Calculations on a TaIrTe4(001)/TaN(11-20) (P-6m2) stack with r²SCAN+rVV10 yield a work of separation of 1.24 J/m², a shortest distance across of 2.67 Å and a contact potential of -0.134 eV.
Calculations on Pnma PtSi(100) on P-3m1 Mg3Nb6O11(10-10) with r²SCAN+rVV10 (remark: this method failed a lab check: work of separation) yield a work of separation of 2.17 J/m².
With r²SCAN+rVV10, we obtain for P63/mmc NbSe2(0001) on Pnma TlF3(010) (remark: this method failed a lab check: work of separation) a work of separation of 0.412 J/m².
With r²SCAN+rVV10, we obtain for the Au(001)/NaCl(110) (rock salt structure) interface (remark: this method failed a lab check: a work of adhesion's change between two substrates) a work of separation of 0.51 J/m², a work of adhesion (at most twice the metal's surface energy) of 0.51 J/m² and a contact angle of 129 degrees.
With r²SCAN+rVV10, we obtain for a CaSO4(100)/hexagonal MoTe2(0001) stack a work of separation of 0.296 J/m², a shortest distance across of 3.36 Å and an interface dipole of -0.0476 eV.
With r²SCAN+rVV10, we obtain for a LaMg2(100)/tetragonal BaTiO3(100) stack (remark: this method failed a lab check: work of separation) a work of separation of 2.38 J/m².
Calculations on Fm-3m NaCl(100) on I-4 ZnIn2Te4(001), fit 2 with r²SCAN+rVV10 yield a work of separation of 0.209 J/m², a shortest distance across of 2.71 Å and an interface dipole of -0.846 eV.
Calculations on an AgAlS2(101)/cubic SrZrO3(100) stack with r²SCAN+rVV10 yield a work of separation of 1.52 J/m², a shortest distance across of 1.76 Å and an interface dipole of 2.44 eV.
With r²SCAN+rVV10, we obtain for a Ti(0001)/MgTi2O5(001) stack (remark: this method failed a lab check: work of separation) a work of separation of 3.42 J/m².
With r²SCAN+rVV10, we obtain for a Ba3P2O8(0001)/tetragonal BaTiO3(100) stack a work of separation of 0.723 J/m², a shortest distance across of 2.09 Å and an interface dipole of -2.94 eV.
Calculations on a Nb4O5(100)/AlGaAs2(100) [zincblende (110)] stack with r²SCAN+rVV10 (remark: this method failed a lab check: work of separation) yield a work of separation of 2.52 J/m².
Calculations on a MoO3(100)/cubic HfO2(110) stack with r²SCAN+rVV10 yield a work of separation of 0.775 J/m², a shortest distance across of 2.21 Å and an interface dipole of 1.05 eV.
Calculations on a Ti5Al2C3(0001)/Cr(111) stack with r²SCAN+rVV10 yield a work of separation of 4.41 J/m², a shortest distance across of 2.49 Å and a contact potential of 0.63 eV.
With r²SCAN+rVV10, we obtain for a Sn(110)/Ba2SnO4(001) stack (remark: this method failed a lab check: work of separation) a work of separation of 0.650 J/m².
Calculations on a VN(100)/LaMg2(100) stack with r²SCAN+rVV10 yield a work of separation of 1.67 J/m², a shortest distance across of 2.07 Å and a contact potential of 0.20 eV.
Calculations on a NaH(100)/Ge(111) stack, coincidence cell 3 with r²SCAN+rVV10 yield a work of separation of 0.923 J/m², a shortest distance across of 1.61 Å and an interface dipole of -2.71 eV.